1. ZrCo2P2 (space group No. 164): PBEsol cell volume V (Z = 1) 68.36 Å³